Calculated properties

Na<sub>2</sub>PaF<sub>7</sub> in C2/c, no. 15 by r2SCAN+rVV10 => crystal density 5.23 g/cm³, ΔE vs. competing phases -6 meV/atom, cohesive energy per atom 5.24 eV atom⁻¹